DFT results

DFT-r2SCAN gives CdZn4Se5 [I-4m2] an energy offset between the first and second valence bands of 0.00 eV.